r2SCAN+U gives Ag4NiF6 in P4/mnc a local magnetic moment on Ni of 1.72 μB.

r2SCAN+rVV10 gives C16H20MnN8O6 in P-1 a local magnetic moment on Mn of 4.10 μB.

r2SCAN predicts that Fe2NiPt5 in Pbam has a local magnetic moment on Fe of 3.51 μB and a local magnetic moment on Ni of 1.02 μB.

r2SCAN+rVV10 gives Ba2Sc2Sb2S in No. 139 a local magnetic moment on Ba of 0.05 μB and a local magnetic moment on Sc of 0.19 μB.

r2SCAN predicts that PaPuS3 in No. 62 has a local magnetic moment on Pa of 1.01 μB and a local magnetic moment on Pu of 4.98 μB.

r2SCAN gives CePt in Cmcm a local magnetic moment on Ce of 0.94 μB.

r2SCAN+rVV10 gives C18H12AuS12 in No. 2 a local magnetic moment on Au of 0.10 μB.

r2SCAN predicts that CrNiRu3 in P21/m has a local magnetic moment on Cr of 2.15 μB and a local magnetic moment on Ni of -0.32 μB.

r2SCAN predicts that CaScMg2 in No. 123 has a local magnetic moment on Sc of 0.19 μB.

r2SCAN gives La3MnFe8 in No. 160 a local magnetic moment on Mn of 3.95 μB.

r2SCAN+rVV10 predicts that Rb3La3PaS8 in No. 166 has a local magnetic moment on Pa of 0.90 μB.

r2SCAN predicts that Ti2CrIr in No. 225 has a local magnetic moment on Ti of -0.42 μB, a local magnetic moment on Cr of 1.68 μB and a local magnetic moment on Ir of 0.12 μB.

r2SCAN+rVV10 predicts that Eu2SeBr2 in No. 164 has a local magnetic moment on Eu of 6.86 μB and a local magnetic moment on Se of -0.06 μB.

r2SCAN predicts that Zr3TaMn8 in No. 8 has a local magnetic moment on Ta of -0.54 μB.

r2SCAN+rVV10 predicts that RbLiPuS3 in No. 63 has a local magnetic moment on Pu of 4.01 μB.

r2SCAN+rVV10 predicts that LiTlPaCl6 in No. 163 has a local magnetic moment on Pa of 0.93 μB.

r2SCAN gives Sc2Co in No. 139 a local magnetic moment on Sc of -0.10 μB and a local magnetic moment on Co of 1.41 μB.

r2SCAN gives Co2NiInN in No. 123 a local magnetic moment on Co of 1.04 μB, a local magnetic moment on Ni of 0.05 μB and a local magnetic moment on N of 0.12 μB.

r2SCAN+U gives K2WF6 in No. 136 a local magnetic moment on W of 0.93 μB.

r2SCAN predicts that Ti5Co3 in No. 193 has a local magnetic moment on Co of -0.22 μB.

r2SCAN predicts that V3Cr3Ga2 in No. 155 has a local magnetic moment on V of -1.74 μB, a local magnetic moment on Cr of 2.47 μB and a local magnetic moment on Ga of -0.05 μB.

r2SCAN gives V3RhIr2 in P4/mmm a local magnetic moment on Rh of -0.05 μB.